{"compound": "ordered Hg0.5Zn0.5O", "space_group": "P3m1", "method": "GGA-PBE", "volume of the conventional unit cell (4 atoms) [Å³]": 59.73}
{"compound": "AlLu3O", "space_group": "Pm-3m", "method": "MACE-MPA-0 (machine-learned potential)", "volume of the conventional unit cell [Å³]": 101.7, "number of atoms in the cell": 5, "volume per atom [Å³]": 20.34}
{"compound": "ZrOTe", "space_group": "F-43m", "method": "r²SCAN", "volume of the conventional unit cell [Å³]": 257.7, "number of atoms in the cell": 12}
{"compound": "W12Al7AuO48", "space_group": "P1", "method": "r²SCAN", "volume of the conventional unit cell (68 atoms) [Å³]": 1044, "volume per atom [Å³]": 15.36}
{"compound": "Ag2BaO2", "space_group": "I4_1/amd", "method": "r²SCAN", "volume of the conventional unit cell [Å³]": 370.8, "number of formula units Z": 4}
{"compound": "Ga5B2N7", "space_group": "R3m", "method": "GFN1-xTB (tight binding)", "volume of the conventional unit cell (hexagonal axes, Z = 3) [Å³]": 445.8, "volume per atom [Å³]": 10.61}
{"compound": "ZnLi2SiSe2S2", "space_group": "C2", "method": "MACE-MPA-0 (machine-learned potential)", "volume of the conventional unit cell (16 atoms) [Å³]": 343.2}
{"compound": "AuCo3Ca2", "space_group": "R-3m", "method": "r²SCAN", "volume of the conventional unit cell (hexagonal axes, 18 atoms) [Å³]": 308.1}
{"compound": "BeCN2", "space_group": "I-42d", "method": "r2SCAN+D4", "volume of the conventional unit cell [Å³]": 297.4, "number of atoms in the cell": 32}
{"compound": "Ru2TaGe", "space_group": "I4/mmm", "method": "r²SCAN", "volume of the conventional unit cell [Å³]": 117.2, "number of atoms in the cell": 8}
{"compound": "FeO", "space_group": "Fm-3m", "method": "PET-OMat-S (machine-learned potential)", "volume of the conventional unit cell [Å³]": 84.74, "number of atoms in the cell": 8, "volume per atom [Å³]": 10.59}
{"compound": "NiScEr", "space_group": "Pm", "method": "r²SCAN", "volume of the conventional unit cell (12 atoms) [Å³]": 244.3, "volume per atom [Å³]": 20.36}
{"compound": "PbNb4Ta4", "space_group": "Imm2", "method": "r2SCAN+rVV10", "volume of the conventional unit cell (Z = 2) [Å³]": 334.3}
{"compound": "Ni3Sc2Si", "space_group": "P6_3/mmc", "method": "PET-OMat-S (machine-learned potential)", "volume of the conventional unit cell (Z = 2) [Å³]": 165.8, "volume per atom [Å³]": 13.82}
{"compound": "Pd2PtZr", "space_group": "P4/mmm", "method": "r2SCAN+SOC", "volume of the conventional unit cell [Å³]": 64.21, "number of atoms in the cell": 4, "volume per atom [Å³]": 16.05}
{"compound": "In2Al", "space_group": "P-3", "method": "r²SCAN", "volume of the conventional unit cell (Z = 12) [Å³]": 826.6}
{"compound": "InAg", "space_group": "P-6m2", "method": "GGA-PBE", "volume of the conventional unit cell (Z = 1) [Å³]": 42.87}
{"compound": "ZnCu2O4", "space_group": "I4_1/a", "method": "GGA-PBEsol", "volume of the conventional unit cell (28 atoms) [Å³]": 269.9}
{"compound": "GdCo(NH2)6", "space_group": "R-3", "method": "r2SCAN+rVV10", "volume of the conventional unit cell (hexagonal axes, Z = 3) [Å³]": 448.8, "volume per atom [Å³]": 7.480}
{"compound": "PbBa", "space_group": "P2_1/m", "method": "PET-OMat-S (machine-learned potential)", "volume of the conventional unit cell (Z = 2) [Å³]": 172.0, "volume per atom [Å³]": 43.00}
{"compound": "Co2PtSn", "space_group": "I-4m2", "method": "r²SCAN", "volume of the conventional unit cell [Å³]": 116.2, "number of atoms in the cell": 8}
{"compound": "InMgAgTe3", "space_group": "C222_1", "method": "r2SCAN+rVV10", "volume of the conventional unit cell [Å³]": 801.6, "number of formula units Z": 4}
{"compound": "MoW2", "space_group": "P-3m1", "method": "SevenNet-0 (machine-learned potential)", "volume of the conventional unit cell [Å³]": 48.41, "number of atoms in the cell": 3, "volume per atom [Å³]": 16.14}
{"compound": "Pb2TeS", "space_group": "Pmmm", "method": "GAM", "volume of the conventional unit cell [Å³]": 404.1, "number of formula units Z": 3}
{"compound": "FeRhSbO6", "space_group": "P-31c", "method": "r2SCAN+U", "volume of the conventional unit cell (Z = 2) [Å³]": 195.8}
{"compound": "La2Ru2Cl", "space_group": "P-6m2", "method": "r2SCAN+rVV10", "volume of the conventional unit cell [Å³]": 130.3, "number of atoms in the cell": 5}
{"compound": "Cu2WO4", "space_group": "Fmm2", "method": "r²SCAN", "volume of the conventional unit cell [Å³]": 369.6, "number of formula units Z": 4}
{"compound": "Co3Fe2", "space_group": "I4/mmm", "method": "OFR2", "volume of the conventional unit cell (Z = 2) [Å³]": 110.1, "volume per atom [Å³]": 11.01}
{"compound": "AlWCo2", "space_group": "P4/mmm", "method": "PET-OMAD-S (machine-learned potential)", "volume of the conventional unit cell (4 atoms) [Å³]": 47.92, "volume per atom [Å³]": 11.98}
{"compound": "BiCoO3 (bismuth cobaltate)", "space_group": "Cc", "method": "r2SCAN+U", "volume of the conventional unit cell (20 atoms) [Å³]": 244.8}
{"compound": "ZnCu2SiS2Se2", "space_group": "Fmm2", "method": "r²SCAN", "volume of the conventional unit cell (Z = 4) [Å³]": 622.2}
{"compound": "Ag2KPTe4", "space_group": "I-42m", "method": "r²SCAN", "volume of the conventional unit cell [Å³]": 519.3, "number of atoms in the cell": 16}